We ran r2SCAN on hexagonal Pd₆SiZn₂ (space group #189) and found that its energy above hull is 41 meV/atom, its cohesive energy is 4.10 eV/atom, its states at Fermi level is 0.36 per eV per atom, its unenhanced Sommerfeld coefficient is 7.56 mJ/(mol K²) and its density is 10.29 g/cm³.

When Ti6ZnGa2 (space group C2/m) is calculated with r2SCAN, the energy above hull is 77 meV/atom, the cohesive energy is 4.21 eV/atom, the states at Fermi level is 0.73 per eV per atom, the unenhanced Sommerfeld coefficient is 15.48 mJ/(mol K²) and the density is 5.56 g/cm³.

When tetragonal Sc₅Zr₄ (space group #139) is calculated with r2SCAN, the energy above hull is 79 meV/atom, the cohesive energy is 4.70 eV/atom, the states at Fermi level is 1.27 per eV per atom, the unenhanced Sommerfeld coefficient is 27.00 mJ/(mol K²) and the density is 4.49 g/cm³.

When tetragonal AgCa₂Ge (space group #123) is calculated with r2SCAN, the energy above hull is 76 meV/atom, the cohesive energy is 3.22 eV/atom, the states at Fermi level is 0.37 per eV per atom, the unenhanced Sommerfeld coefficient is 3.48 mJ/(mol K²) and the density is 4.50 g/cm³.

We ran r2SCAN on tetragonal INiO₆Pd (space group #102) and found that its energy above hull is 51 meV/atom, its cohesive energy is 3.52 eV/atom, its states at Fermi level is 0.24 per eV per atom, its unenhanced Sommerfeld coefficient is 5.22 mJ/(mol K²), its density is 6.50 g/cm³ and its formation energy with spin-orbit coupling is -0.504 eV/atom.

When YNi4Zn (space group P-6m2) is calculated with r2SCAN, the energy above hull is 23 meV/atom, the cohesive energy is 4.37 eV/atom, the states at Fermi level is 0.81 per eV per atom, the unenhanced Sommerfeld coefficient is 11.40 mJ/(mol K²) and the density is 7.84 g/cm³.

We ran r2SCAN on orthorhombic MgPtRh₂ (space group #74) and found that its energy above hull is 59 meV/atom, its cohesive energy is 4.96 eV/atom, its states at Fermi level is 0.74 per eV per atom, its unenhanced Sommerfeld coefficient is 7.00 mJ/(mol K²), its density is 12.21 g/cm³ and its formation energy with spin-orbit coupling is -0.390 eV/atom.

We ran r2SCAN on monoclinic IrLa₈Rh₃ (space group #8) and found that its energy above hull is 48 meV/atom, its cohesive energy is 5.16 eV/atom, its states at Fermi level is 0.93 per eV per atom, its unenhanced Sommerfeld coefficient is 26.4 mJ/(mol K²), its density is 7.02 g/cm³ and its formation energy with spin-orbit coupling is -0.579 eV/atom.

We ran r²SCAN+rVV10 on monoclinic S₆TiTl₂U₂ (space group #12) and found that its energy above hull is 75 meV/atom, its cohesive energy is 5.02 eV/atom, its states at Fermi level is 0.34 per eV per atom, its unenhanced Sommerfeld coefficient is 8.9 mJ/(mol K²), its density is 6.44 g/cm³ and its formation energy with spin-orbit coupling is -1.349 eV/atom.

When orthorhombic CaNiSn₃ (space group #65) is calculated with r2SCAN, the energy above hull is 0.0 meV/atom, the cohesive energy is 3.72 eV/atom, the states at Fermi level is 0.32 per eV per atom, the unenhanced Sommerfeld coefficient is 3.75 mJ/(mol K²), the density is 6.31 g/cm³ and the formation energy with spin-orbit coupling is -0.414 eV/atom.

When Y12Co6Sb (space group Im-3) is calculated with r2SCAN, the energy above hull is 16 meV/atom, the cohesive energy is 4.45 eV/atom, the states at Fermi level is 0.52 per eV per atom, the unenhanced Sommerfeld coefficient is 23.6 mJ/(mol K²), the density is 5.56 g/cm³ and the formation energy with spin-orbit coupling is -0.219 eV/atom.

We ran r2SCAN on orthorhombic AgPd₄ (space group #71) and found that its energy above hull is 17 meV/atom, its cohesive energy is 3.87 eV/atom, its states at Fermi level is 1.18 per eV per atom, its unenhanced Sommerfeld coefficient is 13.85 mJ/(mol K²) and its density is 11.53 g/cm³.